Task: estimate the r2SCAN + spin-orbit coupling result for BeMgSi2P4 (space group I-4, tetragonal).
Answer: undoped conductivity over relaxation time (900 K) 0.00063 ×10¹⁸ per Ω m s

Task: estimate the r2SCAN and HSE06 result for Gd3La13O24 (space group C2, monoclinic).
Answer: static dielectric constant 16.8

Task: estimate the r2SCAN+rVV10 result for BiInZr (space group I4/mmm, tetragonal).
Answer: nearest neighbours (In–Bi) 2.99 Å and nearest neighbours (Zr–In) 3.08 Å

Task: estimate the r2SCAN with HSE06 band edges result for interstitial Y in YBiO4 (space group P2/c) (in equilibrium with the phases into which the crystal would decompose).
Answer: formation energy with Fermi level in mid gap 2.16 eV

Task: estimate the DFT (r2SCAN) result for AlRhZrMg (space group F-43m, cubic) (600 K).
Answer: frequency below which heat is carried (50%) 73 cm-1 and frequency below which heat is carried (90%) 186 cm-1

Task: estimate the DFT (r2SCAN) result for Sn3PS4F3 (space group R3, rhombohedral).
Answer: strongest infrared line 424 cm-1, strongest infrared line's intensity 1726 km/mol, total infrared intensity 5580 km/mol and highest polar longitudinal frequency 561 cm-1

Task: estimate the DFT (r2SCAN) result for SnGaMg5 (space group P4/mmm, tetragonal) (remark: metallic, and in good metals electrons carry most of the heat).
Answer: electronic thermal conductivity by Wiedemann Franz at 300 K (PBEsol) 43 W/(m K), bulk over shear modulus 2.04, longitudinal sound speed 4.85 km/s, transverse sound speed 2.64 km/s, mean sound speed 2.95 km/s, Debye temperature 313 K and minimum lattice thermal conductivity 0.72 W/(m K)

Task: estimate the DFT (r2SCAN) result for Ca2CuAu4Ge3 (space group P-4m2).
Answer: formation energy -0.44 eV/atom